{"compound": "Mg2O4Sn", "space_group": "C2/m", "system": "+0.75% uniaxial strain along [100]", "method": "PET-OMat-S (machine-learned potential)", "volume [Å³ per atom]": 12.2}
{"compound": "A15 V3Ga", "space_group": "Pm-3n", "system": "spins ferromagnetic", "method": "PBEsol", "remark": "doubtful", "net moment [μB per atom]": 0.00}
{"compound": "BiO3Y", "space_group": "R3c", "method": "HSE06", "volume [Å³ per atom]": 16.4}
{"compound": "HfLa3Se8Tl3", "space_group": "R-3m", "method": "r²SCAN+rVV10", "electrons per atom (filled shells, Hf 5d)": 2.5, "electrons per atom (filled shells, Se 4p)": 4.6, "band centre from the valence band top (filled shells, Se 4p) [eV]": -2.23}
{"compound": "Au4MgTi", "space_group": "P4/mmm", "method": "r2SCAN", "states at the Fermi level per eV per atom of its element (Ti 3d)": 1.03, "states at the Fermi level per eV per atom of its element (Au 5d)": 0.052}
{"compound": "CsAgLaBr5", "space_group": "C2/c", "method": "r²SCAN+rVV10", "energy above hull [meV/atom]": 86, "cohesive energy [eV/atom]": 3.66, "density [g/cm³]": 4.22}
{"compound": "MgNi2Sc", "space_group": "P4/mmm", "method": "r2SCAN", "field gradient's asymmetry (Ni)": 0.00, "quadrupole coupling size (Ni) [MHz]": 3.06, "highest NQR line (Ni) [MHz]": 1.53}
{"compound": "GdYPt4Sn2", "space_group": "P-6m2", "method": "r2SCAN", "electrons per atom (filled shells, Pt 5d)": 9.0, "band centre from the Fermi level (filled shells, Pt 5d) [eV]": -3.37, "electrons per atom (filled shells, Sn 5s)": 1.4, "band centre from the Fermi level (filled shells, Sn 5s) [eV]": -8.17, "electrons per atom (filled shells, Sn 5p)": 2.8, "band centre from the Fermi level (filled shells, Sn 5p) [eV]": -3.63}